We ran PBEsol on YGa3N4 (#160) (remark: without LO-TO splitting) and found that its top optical phonon is 719 cm-1. When weberite-type TaGd3O7 (#20) is calculated with r2SCAN, the electrons per atom (filled shells, Gd 5d) is 1.1, the band centre from the valence band top (filled shells, Gd 5d) is -2.52 eV, the electrons per atom (filled shells, Gd 4f) is 7.1, the band centre from the valence band top (filled shells, Gd 4f) is -2.29 eV, the electrons per atom (filled shells, Ta 5d) is 2.3 and the band centre from the valence band top (filled shells, Ta 5d) is -3.99 eV. When C_N in Al3GaN4 (#31) (2a site at x = 0, y = 0.17, z = 0.39, growth conditions giving the lowest defect formation energy) is calculated with r2SCAN with HSE06 band edges, the formation energy with Fermi level in mid gap is 2.69 eV. We ran r2SCAN on Cu2PdGe (Fmmm) and found that its field gradient Vzz (Pd) is -6.65 ×10²¹ V/m², its field gradient's asymmetry (Pd) is 0.44, its quadrupole coupling size (Pd) is 106 MHz, its highest NQR line (Pd) is 30.7 MHz, its field gradient Vzz (Ge) is -2.95 ×10²¹ V/m² and its field gradient's asymmetry (Ge) is 0.82.